With v2-sregTM, we obtain for TaMnFe (Imma) a DOS near E<sub>F</sub> (about ±0.4 eV) of 1.391 states/eV per atom.

With LDA+SOC, we obtain for A15 Mo<sub>3</sub>Si a DOS near E<sub>F</sub> (about ±0.4 eV) of 0.497 states/eV per atom.

With DFT-r2SCAN, we obtain for a neutral selenium vacancy (3-fold site) in Pd<sub>5</sub>Se<sub>8</sub> (I-4m2) (26-atom cell) a DOS near E<sub>F</sub> (about ±0.4 eV) of 0.422 states/eV per atom.

Calculations on a neutral Hf vacancy in ScHfN2 (R-3m) (28-atom cell) with DFT-HSE06 yield a DOS near E<sub>F</sub> (about ±0.4 eV) of 0.129 states/eV per atom.

Calculations on Pd<sub>4</sub>CoIr<sub>7</sub> (C2) with rev-vdW-DF2 yield a DOS near E<sub>F</sub> (about ±0.4 eV) of 1.202 states/eV per atom, a spin polarization near E<sub>F</sub> of -0.90 % and a maximum local spin moment of 1.687 Bohr magnetons.

With SOGGA11, we obtain for Pt substituting for Pd in SrPdAg4 (P-6m2) (1 in 6) a DOS near E<sub>F</sub> (about ±0.4 eV) of 0.306 states/eV per atom.

With v2-sregTM, we obtain for TiPtS2Se2 (P-3m1) a DOS near E<sub>F</sub> (about ±0.4 eV) of 0.268 states/eV per atom.

Calculations on Cr<sub>2</sub>OTeCl<sub>2</sub> (Pmmn) (at 1 GPa) with v2-sregTM yield a DOS near E<sub>F</sub> (about ±0.4 eV) of 0.414 states/eV per atom, a spin polarization near E<sub>F</sub> of 87.50 % and a maximum local spin moment of 3.408 Bohr magnetons.

Calculations on Ni<sub>2</sub>Cu<sub>7</sub>Sn<sub>3</sub> (Imm2) with DFT-r2SCAN yield a DOS near E<sub>F</sub> (about ±0.4 eV) of 0.344 states/eV per atom.

With DFT-HSE06, we obtain for a silver atom occupying a copper lattice site (next to 2 Cu and 10 Pd) in Pd<sub>5</sub>Cu<sub>3</sub> (Cmmm) (1 in 12) a DOS near E<sub>F</sub> (about ±0.4 eV) of 0.503 states/eV per atom.

With DFT-PBEsol, we obtain for Y2RuFe3 (P63/mmc) a DOS near E<sub>F</sub> (about ±0.4 eV) of 1.076 states/eV per atom, a spin polarization near E<sub>F</sub> of -18.18 % and a maximum local spin moment of 1.754 Bohr magnetons.

Calculations on Ge<sub>4</sub>Si<sub>5</sub>C<sub>3</sub> (P3m1) with DFT-HSE06 yield a DOS near E<sub>F</sub> (about ±0.4 eV) of 0.120 states/eV per atom.

Calculations on a neutral ytterbium vacancy in YbPb (P4/mmm) (32-atom cell) with DFT-r2SCAN (remark: doubtful) yield a DOS near E<sub>F</sub> (about ±0.4 eV) of 4.494 states/eV per atom.

With DFT-r2SCAN, we obtain for a silicon atom occupying an indium lattice site in MgLaZnIn<sub>2</sub> (I-4m2) (1 in 10) a DOS near E<sub>F</sub> (about ±0.4 eV) of 0.305 states/eV per atom.

With r2SCAN+D4, we obtain for Ag<sub>2</sub>Al (Cm) a DOS near E<sub>F</sub> (about ±0.4 eV) of 0.258 states/eV per atom.

Calculations on Nb2Cu (P4/nmm) with vdW-DF3-opt1 yield a DOS near E<sub>F</sub> (about ±0.4 eV) of 0.774 states/eV per atom.